{"compound": "AlB2-type CrB2", "space_group": "P6/mmm", "method": "rVV10", "volume of the conventional unit cell [Å³]": 23.19, "number of atoms in the cell": 3, "volume per atom [Å³]": 7.730}
{"compound": "Cd4Se3S", "space_group": "Pmn21", "method": "DFT (r2SCAN)", "volume of the conventional unit cell [Å³]": 447.2, "number of formula units Z": 2}
{"compound": "Cu2GeTe3", "space_group": "Imm2", "method": "DFT-LDA", "volume of the conventional unit cell (12 atoms) [Å³]": 311.5}
{"compound": "MnAu3", "space_group": "Pm-3m", "method": "SCAN+rVV10", "remark": "not the ground state", "volume of the conventional unit cell [Å³]": 66.01, "number of atoms in the cell": 4}
{"compound": "In2AlGa5P6Sb2", "space_group": "Pm", "method": "GFN1-xTB (tight binding)", "volume of the conventional unit cell [Å³]": 384.9, "number of atoms in the cell": 16}
{"compound": "NaCuSe (sodium copper selenide)", "space_group": "P63/mmc", "method": "DFT (r2SCAN)", "volume of the conventional unit cell (Z = 2) [Å³]": 119.1}
{"compound": "alpha-quartz SiO2", "space_group": "P3221", "method": "non-SCC DFTB (tight binding)", "volume of the conventional unit cell (9 atoms) [Å³]": 110.7, "volume per atom [Å³]": 12.30}
{"compound": "W2MoN3", "space_group": "P3m1", "method": "PET-OMAD-S (machine-learned potential)", "volume of the conventional unit cell (12 atoms) [Å³]": 137.9, "volume per atom [Å³]": 11.49}
{"compound": "alpha-quartz GeO2", "space_group": "P3221", "method": "DFT (PBE)", "volume of the conventional unit cell (Z = 3) [Å³]": 129.3}
{"compound": "La3AgSiS7", "space_group": "P63", "method": "PET-MAD-S 1.6+D3(BJ) (machine-learned potential)", "volume of the conventional unit cell [Å³]": 540.0, "number of formula units Z": 2, "volume per atom [Å³]": 22.50}
{"compound": "Ti3Mn8Al", "space_group": "P3m1", "method": "DFT (r2SCAN)", "volume of the conventional unit cell (12 atoms) [Å³]": 167.8}
{"compound": "CrBe3", "space_group": "Pm-3m", "method": "DFT (PBE)", "volume of the conventional unit cell [Å³]": 35.08, "number of atoms in the cell": 4, "volume per atom [Å³]": 8.770}
{"compound": "Hf8C5 (hafnium carbide)", "space_group": "R-3m", "method": "DFT (r2SCAN)", "volume of the conventional unit cell (hexagonal axes) [Å³]": 594.4, "number of atoms in the cell": 39}
{"compound": "Zr-Ti compound ZrTi2", "space_group": "P6/mmm", "method": "DFT (r2SCAN)", "volume of the conventional unit cell (3 atoms) [Å³]": 58.89, "volume per atom [Å³]": 19.63}
{"compound": "Ca2InTaO6 (calcium indium tantalum oxide)", "space_group": "R3", "method": "DFT (r2SCAN)", "volume of the conventional unit cell (hexagonal axes, 30 atoms) [Å³]": 384.3}
{"compound": "Mg3Te2Se", "space_group": "Cc", "method": "DFT (r2SCAN)", "volume of the conventional unit cell (24 atoms) [Å³]": 745.9, "volume per atom [Å³]": 31.08}
{"compound": "CaAuZn2Ga", "space_group": "I4mm", "method": "DFT (PBEsol)", "volume of the conventional unit cell [Å³]": 189.7, "number of formula units Z": 2, "volume per atom [Å³]": 18.97}
{"compound": "Cu6SiO8", "space_group": "F-43m", "method": "DFT (PBEsol)", "volume of the conventional unit cell [Å³]": 880.3, "number of formula units Z": 4}
{"compound": "CaFeNiSi2 (calcium iron nickel silicide)", "space_group": "F222", "method": "r2SCAN+rVV10", "volume of the conventional unit cell (Z = 12) [Å³]": 892.8}
{"compound": "CdIn2Se4 (cadmium indium selenide)", "space_group": "I-42m", "method": "PET-MAD-S 1.6 (machine-learned potential)", "volume of the conventional unit cell [Å³]": 407.2, "number of atoms in the cell": 14, "volume per atom [Å³]": 29.09}
{"compound": "Ir-Cu-Ag-Al compound Ir2CuAgAl4", "space_group": "C222", "method": "PET-OMat-S (machine-learned potential)", "volume of the conventional unit cell [Å³]": 228.2, "number of formula units Z": 2}
{"compound": "L12 TiZn3", "space_group": "Pm-3m", "method": "revPBE", "volume of the conventional unit cell (Z = 1) [Å³]": 61.38}
{"compound": "BaSrSH2", "space_group": "C2/m", "method": "DFT (PBEsol)", "volume of the conventional unit cell (Z = 4) [Å³]": 452.4, "volume per atom [Å³]": 22.62}
{"compound": "Rb3HgCl5 (rubidium mercury chloride)", "space_group": "Fm-3m", "method": "r2SCAN+rVV10", "volume of the conventional unit cell [Å³]": 2853, "number of atoms in the cell": 72}
{"compound": "Ag2HfVO5 (silver hafnium vanadium oxide)", "space_group": "Pna21", "method": "r2SCAN+U", "volume of the conventional unit cell [Å³]": 1094, "number of formula units Z": 8}
{"compound": "Y3In4", "space_group": "R-3", "method": "DFT (r2SCAN)", "volume of the conventional unit cell (hexagonal axes) [Å³]": 1100, "number of atoms in the cell": 42}
{"compound": "CsLiB2C14", "space_group": "Pmma", "method": "DFT (r2SCAN)", "volume of the conventional unit cell (36 atoms) [Å³]": 434.9}
{"compound": "SnSi3 (tin silicide)", "space_group": "P-3m1", "method": "DFT (PBE)", "volume of the conventional unit cell [Å³]": 192.4, "number of formula units Z": 2, "volume per atom [Å³]": 24.04}
{"compound": "ZrPtSi (zirconium platinum silicide)", "space_group": "F-43m", "method": "DFT (PBEsol)", "volume of the conventional unit cell [Å³]": 223.8, "number of atoms in the cell": 12, "volume per atom [Å³]": 18.65}
{"compound": "VGeSi", "space_group": "F222", "method": "DFT (PBE)", "volume of the conventional unit cell [Å³]": 331.5, "number of formula units Z": 8, "volume per atom [Å³]": 13.81}
{"compound": "Ho5S7 (holmium sulfide)", "space_group": "C2/m", "method": "DFT (r2SCAN)", "volume of the conventional unit cell [Å³]": 536.9, "number of atoms in the cell": 24}
{"compound": "Li4(CN2)F2", "space_group": "C2/m", "method": "hybrid DFT (HSE06)", "volume of the conventional unit cell (18 atoms) [Å³]": 188.1, "volume per atom [Å³]": 10.45}